First-principles data

crystal & space group & functional & result \\
\hline
Pd₅SnTe₂ & I4/mmm, No. 139 & rVV10 & volume of the unit cell 333.4 Å³; number of atoms in the cell 16 \\
BaCaAu₂As₂ & P3̄m1, No. 164 & PBEsol & cell volume 145.0 Å³; number of formula units Z 1 \\
Ba₂SrCaTa₂O₉ & P3̄m1, No. 164 & PBEsol & unit cell volume (Z = 1) 213.8 Å³; volume per atom 14.25 Å³ \\
ScPaSe4 & R-3m & r²SCANh & volume of the unit cell (hexagonal axes, Z = 3) 446.2 Å³ \\